DFT results

compound  symmetry  method  result
rock-salt ZnTe  Fm-3m  PBE  conventional cell volume (8 atoms) 192.1 Å³
ScInAl2N4  No. 156  PET-OMAD-S (machine-learned potential)  cell volume V 201.6 Å³; number of formula units Z 2
Ca2WSeO8  No. 13  PBEsol  cell volume V 299.7 Å³; number of atoms in the cell 24
Ni4Pt3Zn  No. 51  r2SCAN  unit-cell volume (Z = 2) 205.1 Å³; volume per atom 12.82 Å³
MnPtCuNi5  No. 47  PBEsol  volume of the unit cell (Z = 1) 91.04 Å³; volume per atom 11.38 Å³
L12 Pt3Al  -  MACE-MPA-0 (machine-learned potential)  volume of the conventional unit cell (Z = 1) 60.38 Å³; volume per atom 15.09 Å³
Hf3Cu  No. 221  PET-OMat-S (machine-learned potential)  unit-cell volume (4 atoms) 78.05 Å³; volume per atom 19.51 Å³
Sb2B3N3Te3  No. 150  r²SCAN+rVV10  cell volume 232.0 Å³; number of atoms in the cell 11; volume per atom 21.09 Å³
Ba6SiGeO2  No. 121  mBEEF  cell volume 620.1 Å³; number of formula units Z 2
PbGeS2  No. 166  r2SCAN  volume of the unit cell (hexagonal axes) 276.6 Å³; number of formula units Z 3
ScZrP2  No. 123  rev-vdW-DF2  conventional cell volume 73.38 Å³; number of formula units Z 1; volume per atom 18.35 Å³
NaSrSb  P63/mmc  r2SCAN  conventional cell volume 187.8 Å³; number of atoms in the cell 6
In2Al2AsSb3  P-4m2  HSEsol  unit cell volume (8 atoms) 237.5 Å³; volume per atom 29.69 Å³
RbPt4Si4  I4/m  r²SCAN+rVV10  unit-cell volume 327.4 Å³; number of formula units Z 2
TiNi4  No. 87  SevenNet-l3i5 (machine-learned potential)  conventional cell volume 114.9 Å³; number of atoms in the cell 10; volume per atom 11.49 Å³
In3Bi3Se7S  No. 160  PET-OMAD-S (machine-learned potential)  unit cell volume (hexagonal axes) 1237 Å³; number of atoms in the cell 42; volume per atom 29.46 Å³
indium monoselenide (InSe)  No. 58  r2SCAN  unit cell volume (8 atoms) 221.6 Å³; volume per atom 27.70 Å³
LaNiAl  P-62m  r2SCAN  unit cell volume (Z = 3) 180.6 Å³
Ga3AlP3N  No. 25  PBEsol  conventional cell volume (Z = 1) 139.0 Å³; volume per atom 17.38 Å³
YRuSn3  I4mm  PBEsol  unit cell volume (Z = 2) 237.9 Å³
Ho3RuC4  No. 12  r2SCAN  cell volume (32 atoms) 434.2 Å³
Cs2CrSe2  No. 72  r2SCAN  volume of the conventional unit cell (20 atoms) 733.4 Å³
AgIn  No. 187  PBE  cell volume V 42.60 Å³; number of atoms in the cell 2
Nb2CoZn  P4/mmm  HSE06  unit cell volume 59.53 Å³; number of formula units Z 1